First-principles data

| formula | space group | functional | conventional cell volume (Z = 4) [Å³] |
|---|---|---|---|
| Ga₃PAs₂ | Cc, no. 9 | GFN1-xTB (tight binding) | 562.9 |